- ⅔ I + ⅓ OLi on Ge(111) at −2% strain: LDA (remark: counted from the hydrogen-terminated face) induced surface stress -0.872 N/m